Calculated properties

drift-diffusion with the PBEsol/HSE06 barrier predicts that HfN on 2.1 nm HfO2 and 0.5 nm SiO2, oxygen plane with 3 C has a threshold voltage of 0.245 V and a channel charge of 7.90 10¹²/cm².